First-principles data

formula; space group; system; theory; remark; result
Sc3Zr; P63/mmc; -; DFT (r2SCAN); -; "CIELAB lightness 80; color coordinate a* 1; CIE 1976 b* coordinate -2; CIELAB chroma C* 2"
RhTe; P63/mmc; -; DFT (r2SCAN); -; "Bader partial charge averaged over Rh sites -0.17 e; Bader partial charge averaged over Te sites 0.17 e"
SrTiO3; Imma; Ti_i; r2SCAN with HSE06 band edges; "further charges may be stable; By its imaginary polar vibration the perfect crystal would distort at 0 K, and these numbers are for the undistorted form"; "zero-phonon line for hole capture in charge state +3 2.64 eV; lattice reorganization energy λ (h⁺ capture, initial q = +3) 0.68 eV; avg. phonon energy (h⁺ capture at q = +3) 61 meV; lower bound on the electron–phonon coupling strength (Huang–Rhys S) for hole capture at defect charge +3 11.3; classical hole capture barrier from the configuration coordinate diagram (initial charge +3) 1.39 eV; photoluminescence peak energy for radiative recombination of a valence-band hole with the defect in charge state +3 1.95 eV"
Sr2Mg5Ag5; Pmmm; -; DFT (r2SCAN); metallic, and in good metals electrons carry most of the heat; "ratio of bulk modulus to shear modulus 2.16; P-wave velocity V_P 3.92 km s⁻¹; shear sound velocity 2.09 km s⁻¹; Debye sound velocity v_D 2.34 km s⁻¹; Θ_D 243 K; amorphous limit of the lattice thermal conductivity 0.55 W/(m·K)"
TlHg3As2Cl3; Pbcm; -; r2SCAN+rVV10; -; "Bader partial charge averaged over Tl sites 0.72 e; Bader partial charge averaged over Hg sites 0.41 e; Bader partial charge averaged over As sites 0.02 e; Bader partial charge averaged over Cl sites -0.66 e"
TaAu2Zn; P4/mmm; -; DFT (r2SCAN); -; "ε_2^inter(0.5 eV) 40; ε_2^inter(0.75 eV) 27; ε_2^inter(1 eV) 29; ε_2^inter(1.25 eV) 19; ε_2^inter(1.5 eV) 12; ε_2^inter(2 eV) 8.5"
BiCr2SbO8; Cmmm; -; r2SCAN+U shifted to the HSE06 gap; -; "refractive index at 589 nm for light polarized along a 2.46; real part of the refractive index for E ∥ b at 589 nm 2.34; refractive index n in the crystallographic c direction at λ = 589 nm 2.42"
Y2Ir3Si5; Ibam; -; DFT (r2SCAN); -; "zz component of the Y electric-field-gradient tensor in its principal axis system 3.92 ×10²¹ V/m²; EFG asymmetry (Y) 0.65"
LaW2Si2C; P4/mmm; -; DFT-PBEsol; -; density of electronic states g(E) within roughly 0.4 eV on either side of the Fermi level 0.443 states/eV per atom
VCo3; P6_3/mmc; -; DFT (r2SCAN); -; "V 3d orbital occupancy per atom 3.9; vanadium 3d band centre (filled states only, Fermi level at zero) -2.79 eV; Co 3d orbital occupancy per atom 7.8; cobalt 3d band centre (filled states only, Fermi level at zero) -2.44 eV"
TlIO2F2; Pca2_1; -; DFT (r2SCAN); -; "average Bader volume per Tl atom 29.7 Å^3; average Bader volume per I atom 15.9 Å^3; average Bader volume per O atom 17.5 Å^3; average Bader volume per F atom 15.9 Å^3"
Cu2Ag3Au2; Cmmm; -; DFT (r2SCAN); -; "Drude plasma energy ħΩ_p 7.18 eV; RMS Fermi velocity 10.7 ×10⁵ m/s; figure of merit ρ_0λ 10.7 ×10⁻¹⁶ Ω m²; lowest plasma frequency ω_p 6.74 eV; largest principal plasma frequency 7.50 eV; ρ_0λ along the best axis 8.99 ×10⁻¹⁶ Ω m²"
Ga4NP2As; Pm; S_N, 1 in 4; PET-OMAD-S (machine-learned potential); -; energy of substitution -1.31 eV
ordered Mg0.5Cd0.5Te0.5S0.5; Cm; -; DFT (LDA); -; ΔH_mix relative to MgCdS2 (Cm) and MgCdTe2 (Cm) 9.183 meV atom⁻¹
Cs3Rb3Te2Se4; P-62m; -; r2SCAN+rVV10; -; m_e* 0.29 m_e
monoclinic HfO2; P21/c; La on Hf's site next to La on Hf's site; DFT (r2SCAN); -; metastable trap level E_t − E_v (-1/-2) 0.34 eV
Fe6NiIr; P4/mmm; Ir-193 Moessbauer spectrometry; DFT (r2SCAN); -; δ_IS (Ir, rel. to Ir metal) 0.90 mm/s
CaCuP; P6_3/mmc; Ca_Cu, in the growth that favours it most; r2SCAN with HSE06 band edges; -; E_form (E_F at midgap) 2.56 eV
La2Zn15Ga2; R-3m; -; DFT (r2SCAN); -; "ε_2^inter(3 eV) 15; ε_2^inter(5 eV) 6.0"
Y3Pt5; Cmmm; -; DFT (r2SCAN); -; "Drude plasma energy ħΩ_p 4.27 eV; RMS Fermi velocity 6.60 ×10⁵ m/s; figure of merit ρ_0λ 18.7 ×10⁻¹⁶ Ω m²; lowest plasma frequency ω_p 3.95 eV; largest principal plasma frequency 4.52 eV; ρ_0λ along the best axis 16.4 ×10⁻¹⁶ Ω m²"
rhombohedral SmOF; -; -; DFT (r2SCAN); -; "shear elastic modulus 66 GPa; Young modulus 172 GPa"
ScIr2Ga2; I4/mmm; on the lattice of LaIr2Ga2; DFT-PBEsol; -; density of electronic states g(E) within roughly 0.2 eV on either side of the Fermi level 0.542 states/eV per atom
Li5Ni3N3; P-62m; -; DFT (r2SCAN); -; D(E_F) 0.30 per eV per atom
VO2; I4/m; at 300 K; r2SCAN+U; -; "size of cubic forces relative to harmonic forces in per cent for classical thermal motion 15; four-phonon scattering as a percentage of all scattering of heat-carrying phonons 6; percent of lattice heat conduction due to interband phonon tunneling 3"